First-principles data

Crystal; Space group; System; Theory; Remark; Result
Ra3Hf2O7; I4/mmm; -; DFT (r2SCAN); -; "Hf 5d orbital occupancy per atom 1.8; VBM-referenced center of mass of the occupied Hf 5d partial DOS -2.59 eV; O 2p orbital occupancy per atom 5.2; VBM-referenced center of mass of the occupied O 2p partial DOS -1.52 eV"
Mg3MoO6; R-3; at 300 K; DFT (r2SCAN); -; "frequency below which phonons contribute 50% of κ_L in 100 nm grains 83 cm^-1; frequency below which phonons contribute 90% of κ_L in 100 nm grains 305 cm^-1"
Sc3TiSn2N2; P3m1; -; DFT (r2SCAN); metallic, and in good metals electrons carry most of the heat; "electronic heat conductivity λ_e at 300 K by the Wiedemann–Franz–Lorenz law 35 W m-1 K-1; bulk modulus divided by modulus of rigidity 1.49; compressional wave velocity 6.45 km s⁻¹; transverse elastic wave velocity v_t 3.84 km s⁻¹; average speed of sound 4.25 km s⁻¹; Θ_D 500 K; amorphous limit of the lattice thermal conductivity 1.2 W m-1 K-1"
Tb6CrSbTe; P-6; j: 0.8, double counting: fixed, bands: r2scan, kelvin: 600; r2SCAN+DMFT at 600 K with J = 0.8 eV and a fixed double counting; 4f levels left out; proportion of states on the magnetic ions at the poorer edge of the DMFT band gap, defined as 0 if the gap is absent or set by a broad band 0.00 %
Ba3As2Se6; R3c; -; hybrid DFT (HSE06); -; "theoretical minimum direct band gap 2.75 eV; theoretical band gap including spin-orbit coupling 2.64 eV"
Y5Ge2Sb; I4/mcm; -; DFT (r2SCAN); -; "d ln M/d ln V -0.17; bulk modulus under hydrostatic loading 65.3 GPa"
Cu2CdGeTeS3; Cm; -; DFT (r2SCAN); -; "rigidity modulus 26.9 GPa; tensile modulus 71.5 GPa; Poisson's ratio 0.33; ρ 5.11 g/cm^3; bulk modulus under hydrostatic loading 68.4 GPa; Ranganathan–Ostoja-Starzewski anisotropy index 0.90"
AlTi2O5; Cmcm; -; r2SCAN+U; -; "ρ 3.86 g/cm^3; energy above the lowest-energy combination of other phases 37 meV per atom"
Ti3Fe2Co; P4/mmm; -; DFT (r2SCAN); -; DOS at E_F 0.48 per eV per atom
Ca2Ge; Fm-3m; interstitial Li, in the growth that favours it most; r2SCAN with HSE06 band edges; -; defect formation energy at mid-gap -0.32 eV
Mg4NiZn; I4/mcm; -; DFT (r2SCAN); -; "Ni 3d orbital occupancy per atom 9.2; occupied Ni 3d band centre relative to E_F -1.71 eV; Zn 3d orbital occupancy per atom 10; occupied Zn 3d band centre relative to E_F -7.54 eV"
CsAgBr2; R-3m; -; PBEsol+D3(BJ); -; minimum optical phonon frequency ω_min at the Γ point (imaginary modes negative) 57.91 cm^-1
Na3NiCr2S6; C2/m; -; DFT (r2SCAN); -; E(VB) − E(VB−1) in the spin channel of the valence-band maximum 0.22 eV
CoGeTe(001) surface; Pbca; 11.0 Å thick film; WC; doubtful: it includes the strain energy of another functional's geometry; surface energy σ 1.06 J m-2
MnPd9Cu2; P4/mmm; -; DFT (r2SCAN); -; average volume per atom 14.4 Å^3/atom
Ba2BiZnS5; Cmc2_1; -; r2SCAN+rVV10; -; Fermi-level DOS including spin-orbit effects 0.56 per eV per atom